Computed values

Task: estimate the r²SCAN shifted to the HSE06 gap + spin-orbit coupling result for rhombohedral SbI3.
Answer: calculated onset above band gap 0.08 eV, onset of direct absorption at 10 per μm 2.34 eV, direct absorption at 589 nm 0.00 per μm and efficiency of an ideal solar cell 0.5 μm thick by direct absorption 16.5 %

Q: What does r²SCAN+rVV10 shifted to the HSE06 gap give for Ba2GeTe2Se2 (P21/m)?
A: The calculated onset above band gap is 0.51 eV, the onset of direct absorption at 10 per μm is 2.56 eV, the direct absorption at 589 nm is 1.2 per μm and the efficiency of an ideal solar cell 0.5 μm thick by direct absorption is 20.8 %.

Task: estimate the r²SCAN shifted to the HSE06 gap result for Ce2SbS5Br (P21/c).
Answer: calculated onset above band gap 0.08 eV, onset of direct absorption at 10 per μm 4.27 eV, direct absorption at 589 nm 0.00 per μm and efficiency of an ideal solar cell 0.5 μm thick by direct absorption 4.7 %

Q: What does r²SCAN+rVV10 shifted to the HSE06 gap give for La4N2Te3 (Pnma)?
A: The calculated onset above band gap is 0.54 eV, the onset of direct absorption at 10 per μm is 2.67 eV, the direct absorption at 589 nm is 1.6 per μm and the efficiency of an ideal solar cell 0.5 μm thick by direct absorption is 16.6 %.

Task: estimate the r²SCAN+rVV10 shifted to the HSE06 gap result for Bi2Se3 (P21/m).
Answer: calculated onset above band gap 0.17 eV, onset of direct absorption at 10 per μm 1.99 eV, direct absorption at 589 nm 17 per μm and efficiency of an ideal solar cell 0.5 μm thick by direct absorption 27.1 %

Q: What does r²SCAN shifted to the HSE06 gap + spin-orbit coupling give for Bi2YK3S6 (C2/m)?
A: The calculated onset above band gap is 0.24 eV, the onset of direct absorption at 10 per μm is 2.60 eV, the direct absorption at 589 nm is 0.00 per μm and the efficiency of an ideal solar cell 0.5 μm thick by direct absorption is 12.6 %.

Q: What does r²SCAN+rVV10 shifted to the HSE06 gap give for CsAuI6 (P-1)?
A: The calculated onset above band gap is 0.34 eV, the onset of direct absorption at 10 per μm is 1.86 eV, the direct absorption at 589 nm is 24 per μm and the efficiency of an ideal solar cell 0.5 μm thick by direct absorption is 21.7 %.

Task: estimate the r²SCAN shifted to the HSE06 gap result for CrOSe (C2/m).
Answer: calculated onset above band gap 0.45 eV, onset of direct absorption at 10 per μm 2.47 eV, direct absorption at 589 nm 0.36 per μm and efficiency of an ideal solar cell 0.5 μm thick by direct absorption 14.5 %

Q: What does r²SCAN shifted to the HSE06 gap give for PdLa4O7 (C2/m)?
A: The calculated onset above band gap is 0.38 eV, the onset of direct absorption at 10 per μm is 3.87 eV, the direct absorption at 589 nm is 0.00 per μm and the efficiency of an ideal solar cell 0.5 μm thick by direct absorption is 5.8 %.

Task: estimate the r²SCAN shifted to the HSE06 gap result for VNiAg2S4 (P-42m).
Answer: calculated onset above band gap 0.02 eV, onset of direct absorption at 10 per μm 1.84 eV, direct absorption at 589 nm 10 per μm and efficiency of an ideal solar cell 0.5 μm thick by direct absorption 28.4 %

Q: What does r²SCAN+rVV10 shifted to the HSE06 gap give for InTeBr (P21/c)?
A: The calculated onset above band gap is 0.12 eV, the onset of direct absorption at 10 per μm is 3.09 eV, the direct absorption at 589 nm is 0.00 per μm and the efficiency of an ideal solar cell 0.5 μm thick by direct absorption is 9.7 %.

Q: What does r²SCAN+rVV10 shifted to the HSE06 gap give for PdCs2Se8 (I41/acd)?
A: The calculated onset above band gap is 0.30 eV, the onset of direct absorption at 10 per μm is 2.55 eV, the direct absorption at 589 nm is 0.019 per μm and the efficiency of an ideal solar cell 0.5 μm thick by direct absorption is 13.6 %.

Q: What does r²SCAN+U shifted to the HSE06 gap give for FeCaTeO6 (P312)?
A: The calculated onset above band gap is 0.15 eV, the onset of direct absorption at 10 per μm is 2.00 eV, the direct absorption at 589 nm is 15 per μm and the efficiency of an ideal solar cell 0.5 μm thick by direct absorption is 19.1 %.

Task: estimate the r²SCAN shifted to the HSE06 gap + spin-orbit coupling result for Bi2Sr4S (I4/mmm).
Answer: calculated onset above band gap 0.26 eV, onset of direct absorption at 10 per μm 1.41 eV, direct absorption at 589 nm 23 per μm and efficiency of an ideal solar cell 0.5 μm thick by direct absorption 12.2 %

Task: estimate the r²SCAN shifted to the HSE06 gap result for SrAg2O2 (I41/amd).
Answer: calculated onset above band gap 0.57 eV, onset of direct absorption at 10 per μm 3.52 eV, direct absorption at 589 nm 0.00 per μm and efficiency of an ideal solar cell 0.5 μm thick by direct absorption 2.3 %

Q: What does r²SCAN+rVV10 shifted to the HSE06 gap give for MgAgBaCl6 (C2)?
A: The calculated onset above band gap is 0.16 eV, the onset of direct absorption at 10 per μm is 1.82 eV, the direct absorption at 589 nm is 0.52 per μm and the efficiency of an ideal solar cell 0.5 μm thick by direct absorption is 20.7 %.

Q: What does r²SCAN+rVV10 shifted to the HSE06 gap give for C16H8F4I2N2O2 (P-1)?
A: The calculated onset above band gap is 0.00 eV, the onset of direct absorption at 10 per μm is 2.57 eV, the direct absorption at 589 nm is 0.00 per μm and the efficiency of an ideal solar cell 0.5 μm thick by direct absorption is 11.9 %.

Q: What does r²SCAN+rVV10 shifted to the HSE06 gap give for ErK2SbTe4 (P2/m) (remark: 4f levels left out)?
A: The calculated onset above band gap is 0.17 eV, the onset of direct absorption at 10 per μm is 2.26 eV, the direct absorption at 589 nm is 2.0 per μm and the efficiency of an ideal solar cell 0.5 μm thick by direct absorption is 22.4 %.

Q: What does r²SCAN shifted to the HSE06 gap give for OsCuLaSrO6 (P1)?
A: The calculated onset above band gap is 0.14 eV, the onset of direct absorption at 10 per μm is 2.51 eV, the direct absorption at 589 nm is 0.00 per μm and the efficiency of an ideal solar cell 0.5 μm thick by direct absorption is 12.2 %.

Task: estimate the r²SCAN shifted to the HSE06 gap result for BeHgS2 (Pmn21).
Answer: calculated onset above band gap 0.23 eV, onset of direct absorption at 10 per μm 3.12 eV, direct absorption at 589 nm 0.58 per μm and efficiency of an ideal solar cell 0.5 μm thick by direct absorption 16.3 %

Task: estimate the r²SCAN+rVV10 shifted to the HSE06 gap result for InNaBr3 (R3).
Answer: calculated onset above band gap 0.21 eV, onset of direct absorption at 10 per μm 2.71 eV, direct absorption at 589 nm 0.00 per μm and efficiency of an ideal solar cell 0.5 μm thick by direct absorption 6.8 %

Task: estimate the r²SCAN shifted to the HSE06 gap + spin-orbit coupling result for PbTl2I2Br2 (I4/mmm).
Answer: calculated onset above band gap 0.00 eV, onset of direct absorption at 10 per μm 2.75 eV, direct absorption at 589 nm 3.5 per μm and efficiency of an ideal solar cell 0.5 μm thick by direct absorption 29.1 %

Task: estimate the r²SCAN+rVV10 shifted to the HSE06 gap result for BiSbSeBr (R-3m).
Answer: calculated onset above band gap 0.12 eV, onset of direct absorption at 10 per μm 1.70 eV, direct absorption at 589 nm 11 per μm and efficiency of an ideal solar cell 0.5 μm thick by direct absorption 12.5 %

Q: What does r²SCAN shifted to the HSE06 gap give for InTlNa2O4 (P2/m)?
A: The calculated onset above band gap is 0.69 eV, the onset of direct absorption at 10 per μm is 3.61 eV, the direct absorption at 589 nm is 0.00 per μm and the efficiency of an ideal solar cell 0.5 μm thick by direct absorption is 4.4 %.